| Crystal | Symmetry | experiment | Theory | Result |
|---|---|---|---|---|
| La2Hf2O7 | Cmc21 | La2Hf2O7 (pyrochlore, Fd-3m): density = 7.84 g/cm³ | r²SCAN | ΔE_hull 64 meV/atom; cohesive energy Ec 7.46 eV/atom; volumetric mass density 7.74 g cm⁻³; SOC-corrected formation energy -3.782 eV/atom |
| Y5HfAs6 | C2/m | - | r²SCAN | real part of the dielectric constant at a wavelength of 633 nm 11; imaginary dielectric function ε2(633 nm) 9.7 |